Calculated properties

Task: estimate the r2SCAN meta-GGA result for BiZnInS4 (space group Imma, no. 74).
Answer: mean on-site force constant Φii of Bi 123 N/m, mean on-site force constant Φii of Zn 71 N/m, mean on-site force constant Φii of In 104 N/m and mean on-site force constant Φii of S 103 N/m

Task: estimate the r2SCAN meta-GGA result for Ca3Ta2O8 (space group I41/a).
Answer: mean on-site force constant Φii of Ca 146 N/m, mean on-site force constant Φii of Ta 539 N/m and mean on-site force constant Φii of O 215 N/m

Task: estimate the r2SCAN+rVV10 result for C5H5ClCuN2O3 (space group C2/c).
Answer: mean on-site force constant Φii of Cu 202 N/m, mean on-site force constant Φii of C 823 N/m, mean on-site force constant Φii of O 466 N/m, mean on-site force constant Φii of N 665 N/m, mean on-site force constant Φii of H 243 N/m and mean on-site force constant Φii of Cl 67 N/m

Q: What does r2SCAN meta-GGA give for Sr2InAlO5 (space group Cmc21)?
A: The mean on-site force constant Φii of Sr is 131 N/m, the mean on-site force constant Φii of In is 271 N/m, the mean on-site force constant Φii of Al is 380 N/m and the mean on-site force constant Φii of O is 178 N/m.

Q: What does r2SCAN+U+rVV10 give for Mn3PtO8 (space group R-3m, no. 166)?
A: The mean on-site force constant Φii of Mn is 431 N/m, the mean on-site force constant Φii of Pt is 720 N/m and the mean on-site force constant Φii of O is 251 N/m.

Task: estimate the r2SCAN meta-GGA result for CaMgPt (space group Pnma, no. 62).
Answer: mean on-site force constant Φii of Ca 69 N/m, mean on-site force constant Φii of Mg 79 N/m and mean on-site force constant Φii of Pt 78 N/m

Q: What does r2SCAN meta-GGA give for VCr2C (space group Cmcm, no. 63)?
A: The mean on-site force constant Φii of V is 176 N/m, the mean on-site force constant Φii of Cr is 276 N/m and the mean on-site force constant Φii of C is 204 N/m.

Task: estimate the r2SCAN meta-GGA result for zeta-Mn2N (space group Pbcn).
Answer: mean on-site force constant Φii of Mn 147 N/m and mean on-site force constant Φii of N 169 N/m